Calculated properties

Compound & Symmetry & Functional & Elastic constant C11 [GPa] & Elastic constant C12 [GPa] & Elastic constant C13 [GPa] & Elastic constant C33 [GPa] & Elastic constant C44 [GPa] \\
\hline
ordered Mg0.5Zn0.5Ga3 & P4/mmm, #123 & PET-OMat-S (machine-learned potential) & 48.79 & 49.08 & 42.53 & 51.46 & 4.55 \\